Calculated properties

Within r2SCAN meta-GGA, Y3IrAgAuIn3 in #174 is found to have an energy above the convex hull of 0.0 meV atom⁻¹, a cohesive energy per atom of 4.43 eV atom⁻¹, a total density of states (TDOS) at EF of 0.50 per eV per atom, a γ_bare of 10.53 mJ/(mol K²), a ρ of 9.16 g cm⁻³ and a DFT+SOC formation energy of -0.773 eV atom⁻¹.
Within PBEsol+DMFT, CrMo3C2N2 in #187 is found to have a coefficient of the T-linear term in the electronic heat capacity of 9.640 mJ/(mol K²).
TlBa2Ca3Cu4O11 in #25 was studied in r2SCAN meta-GGA, where its energy above the convex hull equals 16 meV atom⁻¹, its cohesive energy per atom equals 4.72 eV atom⁻¹, its total density of states (TDOS) at EF equals 0.14 per eV per atom, its γ_bare equals 7.1 mJ/(mol K²), its ρ equals 6.15 g cm⁻³ and its DFT+SOC formation energy equals -1.897 eV atom⁻¹.
Within r2SCAN meta-GGA, SrAgF5 in #15 is found to have a constant-volume heat capacity (Cv, 50 K) of 45.5 J/(mol K), a constant-volume heat capacity (Cv, 100 K) of 93.1 J/(mol K), a constant-volume heat capacity (Cv, 200 K) of 137.9 J/(mol K), a constant-volume heat capacity (Cv, 298 K) of 154.7 J/(mol K), a constant-volume heat capacity (Cv, 600 K) of 169.4 J/(mol K) and a constant-volume heat capacity (Cv, 1000 K) of 172.9 J/(mol K).